DFT results

[r²SCAN] Ag4Ga3 (space group R-3): ε′(633 nm) = -22, imaginary part of the dielectric constant at a wavelength of 633 nm = 21